First-principles data

At the r²SCAN+D3(BJ)-ATM level, Au$_{2}$AgKSe$_{2}$ (C2/m, #12) shows a volume of the conventional unit cell (12 atoms) of 331.5 Å³.